First-principles data

HoSr₂SbO₆ (P2₁/c)
functional: r²SCAN
averaged Sr self-IFC: 105 N/m
averaged Ho self-IFC: 282 N/m
averaged Sb self-IFC: 596 N/m
averaged O self-IFC: 187 N/m

TaBa₃NaS₆ (R3̄c)
functional: r²SCAN+rVV10
averaged Na self-IFC: 37 N/m
averaged Ba self-IFC: 75 N/m
averaged Ta self-IFC: 178 N/m
averaged S self-IFC: 99 N/m

Co₂TeO₃F₂ (Pnma)
functional: r²SCAN+U
averaged Co self-IFC: 173 N/m
averaged Te self-IFC: 490 N/m
averaged O self-IFC: 223 N/m
averaged F self-IFC: 88 N/m

AgTaTeO6 (P-31c)
functional: r²SCAN
averaged Ag self-IFC: 37 N/m
averaged Ta self-IFC: 477 N/m
averaged Te self-IFC: 709 N/m
averaged O self-IFC: 231 N/m

Ag2CuSbSe4 (I-42m)
functional: r²SCAN+rVV10
averaged Ag self-IFC: 54 N/m
averaged Cu self-IFC: 67 N/m
averaged Sb self-IFC: 170 N/m
averaged Se self-IFC: 106 N/m

Cs2SnSe3 (C2/m)
functional: r²SCAN+rVV10
averaged Cs self-IFC: 24 N/m
averaged Sn self-IFC: 205 N/m
averaged Se self-IFC: 87 N/m

γ-FeNaO₂
functional: r²SCAN+U
averaged Na self-IFC: 61 N/m
averaged Fe self-IFC: 351 N/m
averaged O self-IFC: 202 N/m

Ba₂CoO₆H₆ (P2₁/c)
functional: r²SCAN+U
averaged Ba self-IFC: 112 N/m
averaged Co self-IFC: 165 N/m
averaged O self-IFC: 330 N/m
averaged H self-IFC: 275 N/m

FeSnB₂O₆ (P1̄)
functional: r²SCAN+U
averaged Fe self-IFC: 148 N/m
averaged Sn self-IFC: 420 N/m
averaged B self-IFC: 618 N/m
averaged O self-IFC: 343 N/m

CaB2S4 (Cccm)
functional: r²SCAN
averaged Ca self-IFC: 65 N/m
averaged B self-IFC: 251 N/m
averaged S self-IFC: 190 N/m

RbCs₂F₃ (I4/mmm)
functional: r²SCAN
averaged Cs self-IFC: 39 N/m
averaged Rb self-IFC: 31 N/m
averaged F self-IFC: 29 N/m

Pb₂SrO₂Se (P2₁/m)
functional: r²SCAN
averaged Sr self-IFC: 90 N/m
averaged Pb self-IFC: 149 N/m
averaged O self-IFC: 136 N/m
averaged Se self-IFC: 50 N/m

PaCrSr₂S₆ (P2₁/c)
functional: r²SCAN
averaged Sr self-IFC: 64 N/m
averaged Cr self-IFC: 152 N/m
averaged Pa self-IFC: 273 N/m
averaged S self-IFC: 106 N/m

Sn₂CaTe₃ (Immm)
functional: r²SCAN+rVV10
averaged Ca self-IFC: 60 N/m
averaged Sn self-IFC: 41 N/m
averaged Te self-IFC: 59 N/m

Ga₂Mn₃O₈ (C2/m)
functional: r²SCAN+U
averaged Mn self-IFC: 397 N/m
averaged Ga self-IFC: 282 N/m
averaged O self-IFC: 241 N/m

C₁₀H₁₀CuN₆O₆ (P1̄)
functional: r²SCAN+rVV10
averaged Cu self-IFC: 219 N/m
averaged C self-IFC: 815 N/m
averaged O self-IFC: 379 N/m
averaged N self-IFC: 725 N/m
averaged H self-IFC: 228 N/m